Calculated properties

LDA gives Ti4NbOs2Cu (space group P4/mmm) a unit-cell volume of 115.8 Å³, a number of formula units Z of 1 and a volume per atom of 14.48 Å³.
r2SCAN gives CrAlB (space group Cmcm) a conventional cell volume of 121.4 Å³ and a number of formula units Z of 4.